First-principles data

Ni2PdSe4 (space group Fd-3m) by r²SCAN -> bulk modulus K 99 GPa
monoclinic Cu2HfSe3 (space group C2/m) by r²SCAN -> bulk modulus K 54 GPa
tetragonal ScHfIr6 (space group P4/mmm) by r²SCAN -> bulk modulus K 282 GPa
orthorhombic Sr2CaSb2 (space group Ibam) by r2SCAN+rVV10 -> bulk modulus K 33 GPa
hexagonal Ba5Ga2Al3Ge (space group P-6m2) by r²SCAN -> bulk modulus K 35 GPa
tetragonal Y5PdCu4 (space group P4/mmm) by r²SCAN -> bulk modulus K 79 GPa
MgAs2 (space group I4122) by r2SCAN+rVV10 -> bulk modulus K 44 GPa
Ba5Ga2Al3Sn (space group P-6m2) by r²SCAN -> bulk modulus K 34 GPa
YOF (space group Pnma) by r²SCAN -> bulk modulus K 129 GPa
monoclinic Sb3As5Te6 (space group Pm) by MACE-MPA-0 (machine-learned potential) -> bulk modulus K 35 GPa
trigonal Zn2InAsSe2 (space group P3m1) by r2SCAN+rVV10 -> bulk modulus K 63 GPa
orthorhombic Y6Ag5In (space group Cmmm) by r²SCAN -> bulk modulus K 70 GPa
monoclinic CuAuSe4 (space group P2_1/m) by r²SCAN -> bulk modulus K 39 GPa
hexagonal Sc10As3Se3 (space group P-62m) by r²SCAN -> bulk modulus K 91 GPa
SrZnMnF6 (space group P312) by r2SCAN+U -> bulk modulus K 71 GPa
3R-NbSe2 (space group R3m) by r2SCAN+rVV10 -> bulk modulus K 45 GPa; vs experiment: NbSe2 (P63/mmc): bulk modulus 41 GPa